According to Meep, on r2SCAN, Bi4Ta6Nb12O13 in #123 has a photomask dense-line image contrast of 94.4 % and a mask-induced best-focus difference between two pitches of 7.9 nm.
According to r2SCAN, BaHf(BO3)2 in #167 has an EFG Vzz (Ba) of 1.21 ×10²¹ V/m², a barium electric field gradient (EFG) asymmetry parameter of 0.00, an unsigned quadrupole coupling constant (QCC) of Ba of 6.91 MHz, a highest pure quadrupole resonance frequency of barium of 3.45 MHz, an EFG Vzz (Hf) of -1.27 ×10²¹ V/m² and a hafnium electric field gradient (EFG) asymmetry parameter of 0.00.